| Crystal | Space group | System | Functional | Defect formation energy E^f for a mid-gap Fermi level [eV] |
|---|---|---|---|---|
| SSeW | P-3m1, trigonal | S vacancy, site 2d at 1/3 2/3 0.94, in the growth that favours it most | r2SCAN+rVV10 with HSE06 band edges | 2.29 |